Crystal  Space group  System  Functional  Formation energy from the elements [eV per atom]
TaAu  P4/nmm  -  DFT-r2SCAN  -0.11
Pb0.486Ca0.514Te  Fm-3m  random alloy  r2SCAN+rVV10  -1.21